Simulation summary

Cs3SbS3 (R3m, No. 160); DFT-r2SCAN; unit cell volume (hexagonal axes) 801.1 Å³; number of formula units Z 3
CaPb2O2Br2 (C2/m, No. 12); rev-vdW-DF2; unit cell volume (14 atoms) 340.2 Å³; volume per atom 24.30 Å³
CrRuP (Pnma); MACE-MPA-0 (machine-learned potential) (remark: doubtful: it relaxed to a cell whose proportions differ from the given one's by over 8%); unit cell volume (Z = 4) 152.6 Å³
ordered In0.25Ga0.75N (P-4m2, No. 115); GFN1-xTB (tight binding); unit cell volume 110.8 Å³; number of atoms in the cell 8
Rb2AgRuF6 (Fm-3m, No. 225); SevenNet-l3i5 (machine-learned potential); unit cell volume (40 atoms) 708.6 Å³
PtNi7 (P-6m2, No. 187); DFT-r2SCAN; unit cell volume 90.20 Å³; number of formula units Z 1; volume per atom 11.27 Å³
Ba2AuN (Cmcm, No. 63); MS-B86bl; unit cell volume 445.8 Å³; number of formula units Z 4; volume per atom 27.86 Å³
TiVCo2As2 (P-4m2, No. 115); DFT-PBEsol; unit cell volume (6 atoms) 83.32 Å³; volume per atom 13.89 Å³
NaCaAlTeO6 (P312, No. 149); r2SCAN+rVV10; unit cell volume 115.6 Å³; number of formula units Z 1
LiScS2 (I4_1/amd, No. 141); DFT-r2SCAN; unit cell volume (Z = 4) 284.6 Å³; volume per atom 17.79 Å³
ordered InAs0.75P0.25 (P-43m, No. 215); DFT (LDA); unit cell volume 213.6 Å³; number of atoms in the cell 8
NbCu2Al (Fm-3m, No. 225); DFT-r2SCAN; unit cell volume (16 atoms) 223.1 Å³
KHg12 (Im-3); DFT-r2SCAN; unit cell volume 744.4 Å³; number of atoms in the cell 26
BaPdInAl (R3m, No. 160); DFT-PBEsol; unit cell volume (hexagonal axes) 315.3 Å³; number of atoms in the cell 12
K2TaAsO6 (Fm-3m, No. 225); DFT-r2SCAN; unit cell volume 454.4 Å³; number of atoms in the cell 40; volume per atom 11.36 Å³
Lu4CS3 (Cmmm, No. 65); DFT-PBEsol; unit cell volume 286.3 Å³; number of formula units Z 2; volume per atom 17.90 Å³